Calculated properties

Q: What does r2SCAN give for NaCuPO4 (P212121)?
A: The S_vib at 50 K is 9.1 J/(mol K), the S_vib at 100 K is 35.0 J/(mol K), the S_vib at 200 K is 88.9 J/(mol K), the S_vib at 298 K is 133.0 J/(mol K), the S_vib at 600 K is 231.0 J/(mol K) and the S_vib at 1000 K is 313.6 J/(mol K).

Task: estimate the PBEsol+DMFT result for chromium diarsenide (CrAs2) (Cmc21).
Answer: electronic heat capacity coefficient 4.335 mJ/(mol K²)

Task: estimate the PBEsol+DMFT result for CoCN2 (P63/mmc).
Answer: electronic heat capacity coefficient 5.224 mJ/(mol K²)

Task: estimate the r2SCAN result for Al-doped AuIn2 (Al on 6/14 In sites).
Answer: relative volume change upon formation from the pure elements 3.20 %, formation energy relative to the pure elements -0.3442 eV/atom and energy relative to the lowest-energy decomposition products 0.0412 eV/atom

Q: What does r2SCAN+rVV10 give for Ca4BiSbO (I4mm)?
A: The constant-volume heat capacity at 50 K is 55.3 J/(mol K), the constant-volume heat capacity at 100 K is 111.3 J/(mol K), the constant-volume heat capacity at 200 K is 151.2 J/(mol K), the constant-volume heat capacity at 298 K is 163.1 J/(mol K), the constant-volume heat capacity at 600 K is 171.5 J/(mol K) and the constant-volume heat capacity at 1000 K is 173.6 J/(mol K).

Task: estimate the harmonic phonons (r2SCAN, with PBEsol+U's Born charges) result for GdMoB4 (Pbam).
Answer: vibrational contribution to the entropy at 298 K using the r²SCAN functional 84.6 J/(mol K), lattice specific heat at 298 K in the harmonic approximation (r2SCAN) 98.4 J/(mol K), ω_max(Γ) (r2SCAN, no LO-TO splitting) 852 cm-1, largest-magnitude imaginary frequency in the r2SCAN phonon spectrum (shown as negative, 0 if none) 0 cm-1, lowest zone-center optical phonon frequency from r2SCAN (imaginary modes shown as negative) 109 cm-1 and mode-averaged phonon frequency ω_avg from the r2SCAN meta-GGA 465 cm-1

Task: estimate the r2SCAN result for V5Cu4Si4 (I4/m).
Answer: formation energy relative to the convex hull 58 meV/atom, energy of cohesion 4.79 eV/atom, DOS(E_F) 0.43 per eV per atom, bare electronic specific heat coefficient γ 13.1 mJ/(mol K²) and density ρ 6.30 g/cm^3

Task: estimate the r2SCAN result for YTa2CrC4 (Cmcm).
Answer: formation energy relative to the convex hull 51 meV/atom, energy of cohesion 7.21 eV/atom, DOS(E_F) 0.25 per eV per atom, bare electronic specific heat coefficient γ 4.72 mJ/(mol K²), density ρ 9.45 g/cm^3 and ΔE_f with SOC -0.458 eV/atom

Q: What does r2SCAN give for W5Ir6Pt (Immm)?
A: The formation energy relative to the convex hull is 67 meV/atom, the energy of cohesion is 7.62 eV/atom, the DOS(E_F) is 0.48 per eV per atom, the bare electronic specific heat coefficient γ is 13.6 mJ/(mol K²), the density ρ is 21.13 g/cm^3 and the ΔE_f with SOC is -0.255 eV/atom.

Q: What does r2SCAN+rVV10 give for Co2SbTe2 (P63/mmc)?
A: The formation energy relative to the convex hull is 69 meV/atom, the energy of cohesion is 3.67 eV/atom, the DOS(E_F) is 0.50 per eV per atom, the bare electronic specific heat coefficient γ is 5.90 mJ/(mol K²), the density ρ is 8.13 g/cm^3 and the ΔE_f with SOC is -0.108 eV/atom.

Q: What does r2SCAN give for Nd3BeCrS7 (P63)?
A: The S_vib at 50 K is 32 J/(mol K), the S_vib at 100 K is 103 J/(mol K), the S_vib at 200 K is 239 J/(mol K), the S_vib at 298 K is 341 J/(mol K), the S_vib at 600 K is 536 J/(mol K) and the S_vib at 1000 K is 686 J/(mol K).

Task: estimate the PBEsol+DMFT result for FeGa4In (I4/mcm).
Answer: electronic heat capacity coefficient 22.170 mJ/(mol K²)